## vertical PtSe2/ZrS2 heterostructure of monolayers
r²SCAN+rVV10 results
areal binding energy: 14.4 meV/Å^2
interlayer spacing: 3.36 Å
interface dipole: -0.100 eV

## TiAl contact on InGaP2(110)
DFT-r2SCAN results
specific interfacial energy: -0.40 J m-2

## Be2 N2 Sr1 (I4/mcm)
DFT-r2SCAN results
per-axis rms displacement of Sr atoms from equilibrium at 0 K: 0.039 Å
per-axis rms displacement of Be atoms from equilibrium at 0 K: 0.058 Å
per-axis rms displacement of N atoms from equilibrium at 0 K: 0.058 Å

## CsCl-type lead sulfide, conduction-band electrons
HSE06 + SOC results
900 K Seebeck coefficient when doped to 1e+18 carriers per cubic centimeter: 84 uV/K
900 K Seebeck coefficient when doped to 1e+19 carriers per cubic centimeter: 84 uV/K
900 K Seebeck coefficient when doped to 1e+20 carriers per cubic centimeter: 81 uV/K
900 K Seebeck coefficient when doped to 1e+21 carriers per cubic centimeter: 9 uV/K

## Dy5SnSe4 (I4/m)
r²SCAN+rVV10 results
bulk modulus B: 82 GPa

## Ca1 O9 Sr2 Ti3 (Pm)
DFT-HSE06 results
theoretical band-gap energy (incl. SOC): 3.71 eV

## infinite-layer NdNiO2
r²SCAN+U results
Drude plasma energy ħΩ_p: 1.95 eV
vF,rms: 3.86 ×10⁵ m/s
resistivity–mean free path product (ρλ): 51.9 ×10⁻¹⁶ Ω m²
ωp,min: 1.24 eV
Drude plasma energy (maximum over directions): 2.88 eV
ρλ product along the best axis: 24.1 ×10⁻¹⁶ Ω m²

## cubic Sc2O3 (Ia-3), interstitial Sc
DFT-HSE06 results
ε(3+/2+) − Ev: 4.01 eV
Ec − ε(3+/2+): 1.70 eV
ε(2+/+) − Ev: 4.86 eV
Ec − ε(2+/+): 0.85 eV
ε(+/0) − Ev: 5.24 eV
Ec − ε(+/0): 0.47 eV

## Cl8 Li2 Re1 Tl1 (P-1)
r²SCAN+rVV10 results
mh* (∥ c): 0.23 m₀
mh* at 17° from [1−10]: 6.3 m₀

## C1 Si5 (R32)
N12 results
V/N: 15.3 Å3/atom

## NbBeB (P63/mmc)
DFT-r2SCAN results
enthalpy of formation: -0.70 eV atom⁻¹

## Ba2 C6 Ca1 N6 O6 (R-3), N-on-O antisite (N_{O})
r²SCAN with HSE06 band edges results
number of unpaired electrons per defect of charge +1: 2
number of unpaired electrons per defect of charge 0: 1
number of unpaired electrons per defect of charge -1: 0.00

## β-gallium oxide (C2/m), complex of substitutional Si on the Ga site and substitutional Ti on the Ga site (Si_{Ga}–Ti_{Ga})
DFT-HSE06 results
remark: shallow levels aren't counted
most positive stable charge state: 2 e
lowest stable net charge: 1 e

## AlCr2VS6 (R3)
DFT-r2SCAN results
average electron effective mass: 3.80 m₀

## Ag1 Cr4 Mn1 S8 (F-43m)
DFT-r2SCAN results
small-sphere absorption in water over the 400–700 nm range: 8.8 μm²/μm³
small-sphere absorption in water over the 700–1350 nm range: 2.6 μm²/μm³

## SrCaBeP2 (Cmc21)
DFT-r2SCAN results
mass per unit volume: 3.011 g/cm³
average nearest-neighbor distance: 2.571 Å
unit cell dimension a: 4.024 Å
lattice constant b: 15.69 Å
length of lattice vector c: 6.942 Å
mean bond length between the Be site and its 4 nearest neighbours: 2.402 Å

## Pt1 Rb2 Se2 (Immm), +3.6% equibiaxial strain in (100), other strain components zero
B3LYP results
minimum optical phonon frequency ω_min at the Γ point (imaginary modes negative): 36.23 cm^-1

## rhombohedral NiCl2(0001)/orthorhombic BaZnOS(110) interface
r²SCAN+rVV10 results
interfacial work of separation: 0.34 J m-2
shortest nearest-neighbor distance across the interface: 2.49 Å
interface dipole: 0.10 eV

## In1 K2 Sb1 (Pbcm)
r²SCAN+rVV10 results
αs (opaque sample): 63 %
visible light transmittance of a 10 nm film: 38 %
hyperbolic bandwidth: 0.00 eV
interband ε2 averaged over 800–2500 nm: 7.7

## Nb2Ir2InSb (I-42d), at 300 K
DFT-r2SCAN results
percentage ratio of third-order to harmonic forces under classical thermal sampling: 13
four-phonon percentage of the total scattering rate of heat-carrying phonons: 4
percent of lattice heat conduction due to interband phonon tunneling: 3

## monoclinic hafnium oxide, complex of substitutional N on the O site and substitutional Sc on the Hf site (N_{O}–Sc_{Hf})
DFT-HSE06 results
remark: N_O–Sc_Hf(+4) has rearranged away from the named sites; shallow levels aren't counted
most positive stable charge state: 4 e

## Ba1 F10 La2 Sr1 (C2)
DFT-r2SCAN results
remark: doubtful: the cell and its end members may not have kept one structure
alloy formation enthalpy from the C2/c parent compounds BaLaF5 and SrLaF5: 2.587 meV atom⁻¹

## VO2 (vanadium dioxide) (P-1)
r²SCAN+U results
elastic stiffness C44: 43.5 GPa
elastic stiffness C55: 53.9 GPa
elastic stiffness C66: 55.4 GPa
elastic stiffness C14: -11.4 GPa
elastic stiffness C15: -19.7 GPa
elastic stiffness C16: -14.3 GPa

## Pb5Ga3F19 (I4cm)
DFT-r2SCAN results
occupation n_4p per Ga atom: 0.6
occupied Ga 4p band center relative to the valence band maximum: -4.24 eV
occupation n_2p per F atom: 5.6
occupied F 2p band center relative to the valence band maximum: -2.74 eV